DFT results

1T-VSe₂, sheared by +1.5% between the [11̄00] and [112̄0] axes | LDA (remark: doubtful) | lowest zone-center optical phonon frequency (negative if imaginary): 152.7 cm^-1
ordered W₀.₅Mo₀.₅Pt (P4/mmm, #123), lattice fixed to that of WMoRh₂ | HSE | calculated energy band gap: 0.0 eV
NbMoCr2N2 (P4mm), -0.5% biaxial strain in the (001) plane | GGA-PBEsol | cell volume per atom: 11 Å3/atom
Se-Ge-S glass (28 at.% Ge and 23 at.% S, balance Se) | r2SCAN+rVV10 (remark: a learned potential made the glass) | mass density: 3.642 g/cc | elastic modulus: 13.673 GPa | ⟨CN⟩: 2.567 | average nearest-neighbor bond length: 2.325 Å | formation energy per atom (E_form): -0.190 eV atom⁻¹
BiTiPb₂Se₆ (R3̄, #148), biaxial ε_∥ = -3%, (0001) plane | r²SCAN | lattice constant a: 7.104 Å | lattice parameter c: 19.08 Å | ρ: 6.839 g/cc | average nearest-neighbor distance ⟨d_NN⟩: 2.676 Å | shortest Ti–neighbor distance in the first coordination shell: 2.560 Å | largest Ti–ligand distance in the first coordination shell: 2.560 Å
SnInAg₂Sb₂ (R3m, #160), uniaxially strained by -2.25% along [0001] | HSEsol | cell volume per atom: 25 Å3/atom
C24H16Br4Cu2FeN8 (P-1) | r2SCAN+rVV10 shifted to the HSE06 gap | direct absorption edge (α = 1 μm⁻¹): 3.18 eV | calculated absorption edge offset above E_g: 0.05 eV | direct absorption edge (α = 10 μm⁻¹): 3.46 eV | absorption coefficient at 589 nm from direct transitions: 0.00 per μm | ideal solar cell efficiency for a 0.5 μm thick absorber with direct absorption only: 2.5 %
WS2 (P63/mmc) | HSE06+D3 | calculated minimum direct band gap: 2.40 eV | ρ: 8.19 g/cc; vs measured: smallest direct gap = 1.98 eV (300 K, A exciton transition energy, exciton binding not added), density = 7.5 g/cm³ (tungstenite, hexagonal, 283 K)
InPd₆Sc₅ (Immm, #71) | r²SCAN | unscreened intraband plasma energy: 4.49 eV | lowest of the three principal unscreened plasma energies: 3.84 eV | lowest plasmon excitation energy: 11.33 eV | plasmonic FOM (−Re ε/Im ε) at 633 nm: 0.63 | solar energy absorption of an opaque layer: 39 % | luminous transmittance T_lum for a 10 nm thin film: 52 %
SnNiCr (F4̄3m, #216) | LDA (remark: not the ground state) | maximum spin magnetic moment on a single atom: 1.983 μ_B
CrNb2O6 (C2/c) | r2SCAN+U | vib. free energy (50 K): 69 meV/atom | vib. free energy (100 K): 68 meV/atom | vib. free energy (200 K): 59 meV/atom | vib. free energy (298 K): 44 meV/atom | vib. free energy (600 K): -40 meV/atom | vib. free energy (1000 K): -206 meV/atom
MnGeS₃ (P2₁/c, #14), evaluated at temperature T = 300 K | r2SCAN+rVV10 | lattice heat conductivity: 1.9 W m⁻¹ K⁻¹ | monoisotopic lattice thermal conductivity: 1.9 W m⁻¹ K⁻¹ | lattice thermal conductivity including grain-boundary scattering (100 nm grains): 1.4 W m⁻¹ K⁻¹ | lattice thermal diffusivity: 1.2 mm²/s | isochoric heat capacity per unit volume: 1.55 MJ/(m³ K) | anharmonic linewidth/frequency (heat-capacity-weighted, %): 2.6
RuBa₃NaO₆ (R3̄c, #167) | LDA (remark: not the ground state) | maximum spin magnetic moment on a single atom: 1.822 μ_B
SrBaS₂O₈ (R3̄, #148) | GGA-PBEsol | lowest zone-center optical phonon frequency (negative if imaginary): 66.39 cm^-1 | one-third of the trace of the high-frequency dielectric tensor: 2.760 | mean long-wavelength refractive index: 1.661 | n_e − n_o: -0.024
C₁₃H₂₁NO₂ (P1̄, #2) | r2SCAN+rVV10 | electron effective mass m_e* along the a direction: 1.3 m₀ | electron mass 8° off the ab-plane normal: 27 m₀ | electron effective mass at 16° from the normal to the ac plane: 37 m₀
HfMnN₂ (I4₁/amd, #141) | r²SCAN | magnetization M: 1.1 μ_B/atom